{"formula": "ordered Hf₀.₅Zr₁.₅C", "sg": "P3̄m1", "xc": "DFT (r2SCAN)", "remark": "metallic, and in good metals electrons carry most of the heat", "bulk modulus divided by modulus of rigidity": 2.28, "longitudinal sound velocity [km s⁻¹]": 5.06, "S-wave velocity V_S [km s⁻¹]": 2.66, "mean sound velocity v_m [km s⁻¹]": 2.97, "T_D [K]": 343, "κ_ph,min [W/(m K)]": 0.87}
{"formula": "ordered Hg₀.₇₅Zn₀.₂₅S₀.₅Te₀.₅", "sg": "P3m1", "case": "at the lattice parameters of Cd₃ZnS₂Te₂", "xc": "PBE0", "remark": "doubtful: the run may have ended in a false, metastable or unconverged electronic or spin state", "computed E_g [eV]": 0.56}
{"formula": "tetragonal CuInS₂(110) with a hexagonal Si₃N₄(101̄0) overlayer", "xc": "r²SCAN+rVV10", "ideal work of separation [J/m2]": 1.39, "smallest cross-interface atomic separation [angstrom]": 1.91, "interface dipole [eV]": -0.232}
{"formula": "Rh₂Pt₃Cu", "sg": "P4/mmm", "xc": "DFT (r2SCAN)", "elastic shear modulus [GPa]": 99.3, "Young's modulus (Y) [GPa]": 262, "Poisson ratio (ν)": 0.32, "D_calc [g/cm3]": 16.6, "bulk modulus (K) [GPa]": 244, "universal anisotropy index (5G_V/G_R + K_V/K_R − 6)": 0.35}
{"formula": "amorphous MgAl2O4", "case": "Te on Al's site", "xc": "hybrid DFT (HSE06)", "remark": "this method missed its lab check; a learned potential made the glass", "σ of the vertical level E − E_V over sites, q = +3 → +2 [eV]": 0.46, "σ of the vertical level E − E_V over sites, q = +2 → +1 [eV]": 0.53, "σ of the vertical level E − E_V over sites, q = 0 → +1 [eV]": 0.38}
{"formula": "KLiCrO₄", "sg": "I4̄", "xc": "DFT (r2SCAN)", "computed E_g [eV]": 3.37}
{"formula": "NaHg2O2", "sg": "P-1", "xc": "DFT (r2SCAN)", "bulk modulus B_0 [GPa]": 35}
{"formula": "La₃PdPt₂Sn₃", "sg": "P6̄2m", "xc": "DFT (r2SCAN)", "heat of formation [eV per atom]": -1.11}
{"formula": "ordered Ta₁.₅Nb₀.₅W₃Ni", "sg": "Immm", "case": "at the lattice parameters of Ta₃W₆NbMo₂", "xc": "DFT (PBEsol)", "softest optical mode frequency at q = 0 (negative if unstable) [cm-1]": 101.4}
{"formula": "SnF₄", "sg": "I4₁/a", "xc": "DFT (r2SCAN)", "E above hull [meV atom⁻¹]": 21, "cohesive energy (E_coh) [eV per atom]": 3.96, "D_calc [g/cm3]": 5.50, "formation energy with SOC [eV per atom]": -2.596, "expt.": "SnF4 (I4/mmm): cohesive energy = 3.69 eV per atom (heats of formation), formation enthalpy = -1188 kJ/mol (298.15 K); SnF4 (tetragonal, I4/mmm): density = 4.78 g/cm³ (298 K)"}
{"formula": "Tl3CdMn2F9", "sg": "P-3m1", "xc": "r²SCAN+U", "unsigned on-site spin magnetic moment (Mn, w/ SOC) [μ_B]": 4.24}
{"formula": "Zn substituting for Si at the interface between GaP and the Si(001) substrate", "case": "0.84 x 10^14 cm^-2", "xc": "DFT (r2SCAN)", "segregation energy relative to bulk silicon [eV]": -1.34}
{"formula": "Rb3CuCd2F9", "sg": "C2/m", "xc": "r²SCAN+U", "maximum spin moment within an atomic sphere [μ_B]": 0.81}
{"formula": "stannite Cu₂HgSnS₄", "case": "F_S", "xc": "hybrid DFT (HSE06)", "E(1+/0) - E_VBM [eV]": 0.69, "donor ionization energy (1+/0) [eV]": 0.00}
{"formula": "IrPS", "sg": "P2₁3", "case": "Se_S, at the defect's most favorable μ limit", "xc": "r²SCAN with HSE06 band edges", "defect formation energy at mid-gap [eV]": 0.23}
{"formula": "SrSi₇N₁₀", "sg": "Pc", "case": "N_Si, crystallographic site 2a located at 0.65, 0.38, 0.28", "xc": "r²SCAN with HSE06 band edges", "remark": "further charges may be stable", "unpaired-spin count for q = +1": 0.00, "unpaired-spin count for q = 0": 1, "unpaired-spin count for q = -1": 0.00, "unpaired-spin count for q = -2": 1, "unpaired-spin count for q = -3": 0.00}
{"formula": "Y6SbP4", "sg": "Cmcm", "xc": "r²SCAN, from the optical spectrum", "free-carrier plasma frequency ω_p [eV]": 2.45}
{"formula": "SOCl₂", "sg": "P2₁/m", "case": "at p = 1 GPa", "xc": "HSE03", "computed E_g [eV]": 4.13}
{"formula": "OsO₄", "sg": "C2/c", "xc": "vdW-DF-cx", "computed E_g [eV]": 3.47}
{"formula": "rhombohedral EuOF", "xc": "DFT (r2SCAN)", "electron effective mass m* [m_e]": 12.00}
{"formula": "ordered Cu₂Cd₀.₅Zn₀.₅SnS₄", "sg": "P4̄2m", "case": "Fe_Sn, Wyck. 1d, x/a = 0.5, y/b = 0.5, z/c = 0", "xc": "r²SCAN with HSE06 band edges", "remark": "further charges may be stable", "acceptor ionization energy (0/1-) [eV]": 0.12, "E_CBM - E(0/1-) [eV]": 1.02}
{"formula": "TaNi₃S₄", "sg": "P4̄3m", "xc": "DFT (r2SCAN)", "ε_2 at 3 eV excluding the intraband (Drude) term": 7.1, "ε_2 at 5 eV excluding the intraband (Drude) term": 3.7}
{"formula": "Ge₂O₃F₂", "sg": "P1̄", "case": "T = 600 K", "xc": "DFT (r2SCAN)", "lattice thermal conductivity along the a axis within a single 100 nm grain [W/(m K)]": 3.5, "lattice contribution to the thermal conductivity along b within one grain of size 100 nm [W/(m K)]": 4.0, "lattice contribution to the thermal conductivity along c within one grain of size 100 nm [W/(m K)]": 3.5}
{"formula": "MnGa₂", "sg": "P4/mmm", "xc": "r²SCAN+SOC", "computed E_g [eV]": 0.00}
{"formula": "CaP2S6", "sg": "C2/c", "xc": "hybrid DFT (HSE06)", "ε_∞": 4.76, "refractive index (RI)": 2.18, "double refraction": 0.152, "sub-bandgap reflectance": 0.138, "α_e [Å³ per formula unit]": 28.5}
{"formula": "B₃N₂As", "sg": "P3m1", "case": "at p = 8 GPa", "xc": "DFT (PBEsol)", "intrinsic resistivity at 300 K [μΩ cm]": 15.6}
{"formula": "CuZn(OH)₃Cl(010)", "sg": "P2₁/m", "case": "terminated by half a plane of H, with half a plane of O, half a plane of Cu, half a plane of O, half a plane of H and ZnOHCl beneath, from the bulk band edges", "xc": "hybrid DFT (HSE06)", "surface ionisation energy [eV]": 7.23}
{"formula": "KScHBP₂O₉", "sg": "P1̄", "xc": "DFT (r2SCAN)", "first moment of the normalized potassium partial phonon density of states [cm-1]": 115, "first moment of the normalized scandium partial phonon density of states [cm-1]": 291, "first moment of the normalized hydrogen partial phonon density of states [cm-1]": 1668, "first moment of the normalized boron partial phonon density of states [cm-1]": 847, "first moment of the normalized phosphorus partial phonon density of states [cm-1]": 654, "first moment of the normalized oxygen partial phonon density of states [cm-1]": 531}
{"formula": "Rb₃OI", "sg": "P6₃/mmc", "xc": "r²SCAN+rVV10", "stiffness matrix element C11 [GPa]": 28.6, "stiffness matrix element C12 [GPa]": 9.7, "stiffness matrix element C13 [GPa]": 11.5, "stiffness matrix element C33 [GPa]": 32.8, "stiffness matrix element C44 [GPa]": 9.9}
{"formula": "orthorhombic BaNi₂P₄", "xc": "DFT (r2SCAN)", "ρ × λ (worst axis) [×10⁻¹⁶ Ω m²]": 29.3}
{"formula": "Li₅PS₄Cl₂", "sg": "Amm2", "xc": "r²SCAN shifted to the HSE06 gap", "index of refraction for a-polarized light (589 nm)": 1.98, "index of refraction for b-polarized light (589 nm)": 2.01, "index of refraction for c-polarized light (589 nm)": 2.02}
{"formula": "Sr4Ti5Si4O22", "sg": "C2/m", "xc": "DFT (r2SCAN)", "mean Sr Bader volume [Å³]": 16.2, "mean Ti Bader volume [Å³]": 6.9, "mean Si Bader volume [Å³]": 2.8, "mean O Bader volume [Å³]": 14.3}